TlAgI2 [I4/mcm] was studied in r²SCAN+rVV10, where its calculated band gap equals 1.8 eV.